Simulation summary

r²SCAN gives orthorhombic SrNiZn3 (Cmcm) a reflectivity for light of wavelength 450 nm of 54 %, a reflectivity for light of wavelength 550 nm of 56 %, a reflectivity for light of wavelength 633 nm of 59 % and a reflectivity for light of wavelength 650 nm of 60 %.